Computed values

Crystal; Space group; Functional; Number of electrons in occupied 2p states per O atom; Mean energy of the filled oxygen 2p states measured from the valence band edge [eV]
MgGa2TiO6; R3; r2SCAN; 5.0; -2.06